Compound, Space group, Functional, Remark, Result
NbO5W, No. 107, MACE-MPA-0 (machine-learned potential), -, unit-cell volume (14 atoms) 268.7 Å³; volume per atom 19.19 Å³
bcc Na, -, optB88-vdW, -, unit-cell volume (2 atoms) 71.28 Å³
CaIrO3, No. 63, r²SCAN, -, unit-cell volume 226.0 Å³; number of atoms in the cell 20
CsMgAs, P4/nmm, r²SCAN, -, unit-cell volume (6 atoms) 186.6 Å³
Fe6O16SeSr4, No. 42, PBE+U, -, unit-cell volume 1891 Å³; number of formula units Z 4; volume per atom 17.51 Å³
FeIrNiPt, No. 10, GGA-PBEsol, not the ground state, unit-cell volume (4 atoms) 52.07 Å³
AlGe3MoV, No. 5, r²SCAN, -, unit-cell volume (Z = 2) 177.8 Å³; volume per atom 14.82 Å³
CsKSe3, No. 8, PET-OMat-S+D3(BJ) (machine-learned potential), -, unit-cell volume (Z = 4) 674.9 Å³
Ba4Ga6O13, I-43m, r²SCAN, -, unit-cell volume (Z = 2) 863.9 Å³
wurtzite HgTe, -, LDA, -, unit-cell volume 133.0 Å³; number of formula units Z 2; volume per atom 33.24 Å³
O3SrTc, No. 140, r²SCAN, -, unit-cell volume (Z = 4) 247.4 Å³; volume per atom 12.37 Å³
ClLa3O8Si2, No. 15, r²SCAN, -, unit-cell volume 832.2 Å³; number of formula units Z 4
CaO, No. 221, r²SCAN, -, unit-cell volume (Z = 1) 24.46 Å³
Al2C2La, No. 164, r2SCAN+D3(BJ), -, unit-cell volume (5 atoms) 69.31 Å³
rock-salt GaTe, Fm-3m, AM05, -, unit-cell volume (Z = 4) 195.4 Å³
YCoC2, Amm2, r²SCAN, -, unit-cell volume (Z = 2) 95.58 Å³
Zr7Mo, P4/mmm, MS0, -, unit-cell volume (8 atoms) 176.6 Å³; volume per atom 22.08 Å³
F4MgPd, No. 65, GGA-PBEsol, -, unit-cell volume 147.8 Å³; number of formula units Z 2; volume per atom 12.32 Å³
CaN6, No. 12, r²SCAN, -, unit-cell volume (Z = 2) 193.5 Å³; volume per atom 13.82 Å³
GeO9Si3Sn, No. 5, r²SCAN, -, unit-cell volume 326.8 Å³; number of formula units Z 2
Al3CuMg2, No. 166, r²SCAN, -, "unit-cell volume (hexagonal axes, Z = 3) 304.7 Å³; volume per atom 16.93 Å³"
Bi3CuInPt4, No. 187, r²SCAN, -, unit-cell volume 186.2 Å³; number of formula units Z 1; volume per atom 20.69 Å³
Ba31O30(OH)Br, I4mm, PBE0, -, unit-cell volume (Z = 2) 2739 Å³
Al6Co5Ni, No. 65, GGA-PBEsol, -, unit-cell volume 272.1 Å³; number of atoms in the cell 24
beta-Ga2Se3, Cc, GGA-PBEsol, -, unit-cell volume 486.6 Å³; number of formula units Z 4; volume per atom 24.33 Å³
Ir2RuW, No. 25, CHGNet 0.3.0 (machine-learned potential), -, unit-cell volume 58.81 Å³; number of atoms in the cell 4
CdF6Mo, No. 194, PET-OMat-S (machine-learned potential), -, unit-cell volume (Z = 2) 264.1 Å³
CLa8Rh2, No. 12, r²SCAN, -, unit-cell volume 682.2 Å³; number of atoms in the cell 22; volume per atom 31.01 Å³
Br3Cs2FH2, No. 42, ωB97X, -, unit-cell volume 1022 Å³; number of atoms in the cell 32
CaPt, No. 221, r2SCAN+rVV10, -, unit-cell volume 40.86 Å³; number of formula units Z 1
AgOS3VZn, No. 1, GGA-PBEsol, -, unit-cell volume (7 atoms) 146.1 Å³
K3SiTe3, No. 12, HSE, -, unit-cell volume 1069 Å³; number of atoms in the cell 28